Calculated properties

| crystal | space group | theory | result |
|---|---|---|---|
| SnBi₂Se₂Te₂ | R3m | vdW-DF2 | volume of the unit cell (hexagonal axes, Z = 3) 762.7 Å³ |
| Sc₅Ir₆Al | Immm | DFT-HSE06 | unit cell volume (Z = 2) 381.5 Å³ |
| CsBiTe₂ | P6₃/mmc | r²SCAN+rVV10 | cell volume V (8 atoms) 322.4 Å³ |
| Cs₂HgOsF₆ | C2/m | DFT-r2SCAN | unit cell volume (Z = 2) 460.8 Å³ |
| RbLiSnBr6 | P312 | DFT-HSE06 | cell volume 327.8 Å³; number of formula units Z 1 |
| Ti₆ZnBi₂ | P-62m | SevenNet-0 (machine-learned potential) | unit cell volume (9 atoms) 170.6 Å³ |
| Rh₅Au₄ | I4/mmm | PET-OMat-S (machine-learned potential) | conventional cell volume (Z = 2) 284.8 Å³ |
| KBiS₂ | P-3m1 | DFT-HSE06 | volume of the unit cell 110.2 Å³; number of atoms in the cell 4 |
| Co2AgSb4 | C2/m | MACE-MPA-0 (machine-learned potential) | cell volume V 289.0 Å³; number of formula units Z 2; volume per atom 20.64 Å³ |
| Pt₃Zn₇ | Amm2 | DFT-PBEsol | volume of the unit cell (Z = 2) 280.7 Å³ |
| trigonal Te | - | DFT (LDA) | unit-cell volume (3 atoms) 96.41 Å³ |
| Al₂TeSe₄ | I4/m | DFT-PBEsol | unit cell volume 351.2 Å³; number of formula units Z 2; volume per atom 25.09 Å³ |